Q: What does RPBE give for a (100)-oriented surface of Rb2MgSnO4 (I-4, tetragonal) (remark: relaxed again to a volume 9% larger than its try's)?
A: The RPBE ΔE_ads(*H) is 0.21 eV.

Q: What does r²SCAN give for Ra2CeO4 (Pbam, orthorhombic)?
A: The r2SCAN gap without SOC is 2.49 eV.

Q: What does r²SCAN give for Ac2SbH3 (C2/m, monoclinic)?
A: The electron effective mass at 3° from c* is 0.36 m₀, the effective mass of electrons along the crystallographic b axis is 0.42 m₀ and the effective mass of electrons at an angle of 3° to the crystallographic a axis is 0.68 m₀.

Q: What does r²SCAN give for LaNiAl6 (P4/mmm, tetragonal)?
A: The optical reflectivity R at 450 nm is 58 %, the optical reflectivity R at 550 nm is 56 %, the optical reflectivity R at 633 nm is 56 % and the optical reflectivity R at 650 nm is 56 %.

Task: estimate the r2SCAN + spin-orbit coupling result for AgIrS2 (P21/m, monoclinic) (remark: The undoped crystal's own electrons and holes change the coefficient by 10 μV/K or more up to 10¹⁸ per cm³ at 900 K, and the second set's often at heavier doping and lower temperature too. Those values hang on the gap, and on giving electrons and holes the same relaxation time. r2SCAN usually makes a gap too narrow. HSE06 gives these bands a gap of 1.82 eV).
Answer: undoped Seebeck coefficient at 600 K -401 μV/K and undoped Seebeck coefficient at 900 K -310 μV/K

Q: What does r2SCAN+rVV10 give for As2Te2Se (R-3m)?
A: The EFG tensor eigenvalue V_zz for As is 0.86 ×10²¹ V/m², the η_Q(As) is 0.00, the absolute value of eQV_zz/h at the arsenic nucleus is 6.49 MHz, the highest nuclear quadrupole resonance frequency of arsenic is 3.25 MHz, the EFG tensor eigenvalue V_zz for Te is -7.40 ×10²¹ V/m² and the η_Q(Te) is 0.00.

Task: estimate the r²SCAN result for Sr4Zn3In (I4/mmm, tetragonal).
Answer: optical dielectric constant (real part, 633 nm) -7.3 and imaginary part of the dielectric constant at a wavelength of 633 nm 13

Q: What does r2SCAN+rVV10 give for La4Sb3N2 (C2/m)?
A: The mean Bader charge on lanthanum atoms is 1.68 e, the mean Bader charge on antimony atoms is -1.14 e and the mean Bader charge on nitrogen atoms is -1.64 e.

Task: estimate the r²SCAN result for Ba2SrO3 (P-3m1, trigonal).
Answer: heat of formation -2.81 eV/atom

Task: estimate the PBEsol+DMFT result for TaCo (Cmcm).
Answer: maximum long-time d-shell magnetic moment in the paramagnetic phase 0.096 μB, max. instantaneous d moment 1.436 μB and quasiparticle mass renormalisation 1.180

Task: estimate the r2SCAN with HSE06 band edges result for N on In's site in InGa3N4 (P-43m) (in equilibrium with the phases into which the crystal would decompose) (remark: further charges may be stable).
Answer: defect formation energy at mid-gap 6.40 eV

Q: What does HSE06 give for CaMg3La2Ni4 (C222, orthorhombic) (cell parameters taken from CaMg3La2Pt4)?
A: The theoretical energy gap is 0.00 eV.

Task: estimate the r2SCAN+U result for K2V3MoF12 (R-3m).
Answer: volume 16.9 A^3/atom

Q: What does r2SCAN shifted to the HSE06 gap give for Ge2ON2 (Cc, monoclinic)?
A: The real part of the refractive index for E ∥ b at 589 nm is 1.93, the refractive index at 589 nm nearly normal to the bc plane is 1.95 and the n(589 nm) at 9° from c is 2.02.
Measurements on Ge2ON2 (phase not stated) find a refractive index of 1.8 (film, GeO2 layer nitrided by long ammonia anneal).

Task: estimate the r²SCAN result for La2CoNiC (P4/mmm).
Answer: electron occupation of the 5d subshell per lanthanum atom 2.2, La 5d-band center vs. E_F (occupied states) -2.14 eV, electron occupation of the 4f subshell per lanthanum atom 0.2, La 4f-band center vs. E_F (occupied states) -1.60 eV, electron occupation of the 3d subshell per cobalt atom 7.7 and Co 3d-band center vs. E_F (occupied states) -2.18 eV

Task: estimate the SevenNet-l3i5 (machine-learned potential) result for BaPbZr2O6 (R3).
Answer: heat of formation -2.78 eV/atom